r²SCAN predicts that Bi2LaNa2Cs (Pbcm) has a formation energy of -0.7 eV/atom.

r²SCAN+rVV10 gives RbK3Au2Sb2 (Pm) a nearest neighbours (Au–Sb) of 2.65 Å, a nearest neighbours (K–Au) of 3.53 Å, a nearest neighbours (K–Sb) of 3.53 Å and a nearest neighbours (Rb–K) of 3.56 Å.

GGA-PBEsol gives Rh3CoSi8 (P422) a longitudinal speed of sound in a polycrystal of 7.000 km/s, a transverse speed of sound in a polycrystal of 3.614 km/s and an elastic Debye temperature of 507.2 K.

Boltzmann equation in r²SCAN+rVV10, with Al's mass set to 69.7 predicts that SnAl2Te (I-42d) (temperature: 300, mass of: Al, mass: 69.7) has a mean lattice thermal conductivity at 300 K by the Boltzmann equation in r2SCAN, with one element's mass changed of 12.41 W/(m K), a lattice thermal conductivity in its best direction at 300 K by the Boltzmann equation in r2SCAN, with one element's mass changed of 12.93 W/(m K), a lattice thermal conductivity in its worst direction at 300 K by the Boltzmann equation in r2SCAN, with one element's mass changed of 11.37 W/(m K), a ratio of the best direction's lattice thermal conductivity to the worst's at 300 K by the Boltzmann equation in r2SCAN, with one element's mass changed of 1.14, a mean lattice thermal conductivity with one isotope of each element at 300 K by the Boltzmann equation in r2SCAN, with one element's mass changed of 12.63 W/(m K) and a mean width of the phonons, as a share of their frequency, at 300 K by the Boltzmann equation in r2SCAN, with one element's mass changed of 0.82 %.